tetragonal La₂Pd₃ZnAl₄ [No. 115] by DFT-r2SCAN (remark: metallic, and in good metals electrons carry most of the heat) => B/G 4.77, longitudinal wave velocity 4.38 km s⁻¹, transverse sound velocity 1.77 km s⁻¹, mean sound velocity vm 2.01 km s⁻¹, Debye temperature θD 221 K, minimum lattice thermal conductivity 0.60 W/m-K
tetragonal LuCoC [No. 131] by DFT-r2SCAN (remark: metallic, and in good metals electrons carry most of the heat) => B/G 1.99, longitudinal wave velocity 5.03 km s⁻¹, transverse sound velocity 2.76 km s⁻¹, mean sound velocity vm 3.08 km s⁻¹, Debye temperature θD 378 K, minimum lattice thermal conductivity 1.0 W/m-K
trigonal Cs₃NaW₂O₈ [No. 164] by DFT-r2SCAN => B/G 2.24, longitudinal wave velocity 2.85 km s⁻¹, transverse sound velocity 1.51 km s⁻¹, mean sound velocity vm 1.68 km s⁻¹, Debye temperature θD 183 K, minimum lattice thermal conductivity 0.43 W/m-K
tetragonal Cr₄WF₁₂ [No. 139] by r2SCAN+U => B/G 2.54, longitudinal wave velocity 4.84 km s⁻¹, transverse sound velocity 2.46 km s⁻¹, mean sound velocity vm 2.76 km s⁻¹, Debye temperature θD 333 K, minimum lattice thermal conductivity 0.89 W/m-K
monoclinic Cu₃P₁₁ [No. 8] by DFT-r2SCAN => B/G 1.34, longitudinal wave velocity 6.46 km s⁻¹, transverse sound velocity 3.95 km s⁻¹, mean sound velocity vm 4.36 km s⁻¹, Debye temperature θD 495 K, minimum lattice thermal conductivity 1.2 W/m-K
tetragonal Sr₂MgPt₄Si₃ [No. 115] by DFT-r2SCAN (remark: metallic, and in good metals electrons carry most of the heat) => B/G 3.81, longitudinal wave velocity 4.09 km s⁻¹, transverse sound velocity 1.80 km s⁻¹, mean sound velocity vm 2.04 km s⁻¹, Debye temperature θD 228 K, minimum lattice thermal conductivity 0.60 W/m-K
trigonal ScCu₂P₂ [No. 164] by DFT-r2SCAN (remark: metallic, and in good metals electrons carry most of the heat) => B/G 2.37, longitudinal wave velocity 6.06 km s⁻¹, transverse sound velocity 3.15 km s⁻¹, mean sound velocity vm 3.53 km s⁻¹, Debye temperature θD 422 K, minimum lattice thermal conductivity 1.1 W/m-K
Zn4Ga [C2/m] by DFT-r2SCAN (remark: metallic, and in good metals electrons carry most of the heat) => B/G 2.93, longitudinal wave velocity 3.84 km s⁻¹, transverse sound velocity 1.86 km s⁻¹, mean sound velocity vm 2.09 km s⁻¹, Debye temperature θD 250 K, minimum lattice thermal conductivity 0.68 W/m-K
Sr2SiO4 [P21/m] by DFT-r2SCAN => B/G 2.40, longitudinal wave velocity 4.95 km s⁻¹, transverse sound velocity 2.56 km s⁻¹, mean sound velocity vm 2.87 km s⁻¹, Debye temperature θD 348 K, minimum lattice thermal conductivity 0.93 W/m-K
monoclinic Cu₂GaSe₂S [No. 9] by DFT-r2SCAN (remark: metallic, and in good metals electrons carry most of the heat) => B/G 2.83, longitudinal wave velocity 4.58 km s⁻¹, transverse sound velocity 2.25 km s⁻¹, mean sound velocity vm 2.52 km s⁻¹, Debye temperature θD 276 K, minimum lattice thermal conductivity 0.68 W/m-K
rhodarsenide (Rh₂As) by DFT-r2SCAN (remark: metallic, and in good metals electrons carry most of the heat) => B/G 4.66, longitudinal wave velocity 4.93 km s⁻¹, transverse sound velocity 2.02 km s⁻¹, mean sound velocity vm 2.28 km s⁻¹, Debye temperature θD 280 K, minimum lattice thermal conductivity 0.85 W/m-K
triclinic Ag₇AlF₁₂ [No. 2] by DFT-r2SCAN => B/G 3.75, longitudinal wave velocity 3.36 km s⁻¹, transverse sound velocity 1.49 km s⁻¹, mean sound velocity vm 1.68 km s⁻¹, Debye temperature θD 210 K, minimum lattice thermal conductivity 0.62 W/m-K
triclinic C₉H₆N₆ [No. 2] by r2SCAN+rVV10 => B/G 1.97, longitudinal wave velocity 3.69 km s⁻¹, transverse sound velocity 2.03 km s⁻¹, mean sound velocity vm 2.26 km s⁻¹, Debye temperature θD 317 K, minimum lattice thermal conductivity 0.95 W/m-K
orthorhombic Ti₃Ir₂CuGa₂Al [No. 38] by DFT-r2SCAN (remark: metallic, and in good metals electrons carry most of the heat) => B/G 1.91, longitudinal wave velocity 5.65 km s⁻¹, transverse sound velocity 3.14 km s⁻¹, mean sound velocity vm 3.50 km s⁻¹, Debye temperature θD 425 K, minimum lattice thermal conductivity 1.1 W/m-K
orthorhombic LaAuZn₂ [No. 63] by DFT-r2SCAN (remark: metallic, and in good metals electrons carry most of the heat) => B/G 3.09, longitudinal wave velocity 3.52 km s⁻¹, transverse sound velocity 1.67 km s⁻¹, mean sound velocity vm 1.88 km s⁻¹, Debye temperature θD 204 K, minimum lattice thermal conductivity 0.51 W/m-K
SrRuGe [P4/nmm] by r2SCAN+rVV10 (remark: metallic, and in good metals electrons carry most of the heat) => B/G 1.47, longitudinal wave velocity 3.98 km s⁻¹, transverse sound velocity 2.38 km s⁻¹, mean sound velocity vm 2.63 km s⁻¹, Debye temperature θD 276 K, minimum lattice thermal conductivity 0.60 W/m-K
orthorhombic TiNb₂Bi [No. 63] by DFT-r2SCAN (remark: metallic, and in good metals electrons carry most of the heat) => B/G 2.77, longitudinal wave velocity 4.24 km s⁻¹, transverse sound velocity 2.09 km s⁻¹, mean sound velocity vm 2.35 km s⁻¹, Debye temperature θD 257 K, minimum lattice thermal conductivity 0.63 W/m-K
V3AsTe3 [P63/m] by DFT-r2SCAN => B/G 1.13, longitudinal wave velocity 3.97 km s⁻¹, transverse sound velocity 2.53 km s⁻¹, mean sound velocity vm 2.78 km s⁻¹, Debye temperature θD 285 K, minimum lattice thermal conductivity 0.60 W/m-K
ScMg7 [I4/mmm] by DFT-r2SCAN (remark: metallic, and in good metals electrons carry most of the heat) => B/G 2.41, longitudinal wave velocity 5.79 km s⁻¹, transverse sound velocity 2.99 km s⁻¹, mean sound velocity vm 3.35 km s⁻¹, Debye temperature θD 352 K, minimum lattice thermal conductivity 0.82 W/m-K
cubic Mg₄Rh₇Ge₆ [No. 229] by DFT-r2SCAN (remark: metallic, and in good metals electrons carry most of the heat) => B/G 2.46, longitudinal wave velocity 5.34 km s⁻¹, transverse sound velocity 2.74 km s⁻¹, mean sound velocity vm 3.07 km s⁻¹, Debye temperature θD 367 K, minimum lattice thermal conductivity 0.97 W/m-K
MgCuAgAu [F-43m] by DFT-r2SCAN (remark: metallic, and in good metals electrons carry most of the heat) => B/G 4.73, longitudinal wave velocity 3.68 km s⁻¹, transverse sound velocity 1.49 km s⁻¹, mean sound velocity vm 1.69 km s⁻¹, Debye temperature θD 200 K, minimum lattice thermal conductivity 0.59 W/m-K
orthorhombic CaSc₃S₄ [No. 65] by DFT-r2SCAN (remark: metallic, and in good metals electrons carry most of the heat) => B/G 1.59, longitudinal wave velocity 7.14 km s⁻¹, transverse sound velocity 4.17 km s⁻¹, mean sound velocity vm 4.63 km s⁻¹, Debye temperature θD 519 K, minimum lattice thermal conductivity 1.2 W/m-K
monoclinic Zr₂Rh₂In₃ [No. 12] by DFT-r2SCAN (remark: metallic, and in good metals electrons carry most of the heat) => B/G 2.91, longitudinal wave velocity 4.29 km s⁻¹, transverse sound velocity 2.09 km s⁻¹, mean sound velocity vm 2.34 km s⁻¹, Debye temperature θD 258 K, minimum lattice thermal conductivity 0.64 W/m-K
tetragonal MnTiO₄ [No. 119] by r2SCAN+U => B/G 2.48, longitudinal wave velocity 8.36 km s⁻¹, transverse sound velocity 4.28 km s⁻¹, mean sound velocity vm 4.80 km s⁻¹, Debye temperature θD 644 K, minimum lattice thermal conductivity 1.9 W/m-K